DFT results

Ca2PdNiZn [Imm2] was studied in r2SCAN, where its largest Pd–ligand distance in the first coordination shell equals 3.015 Å.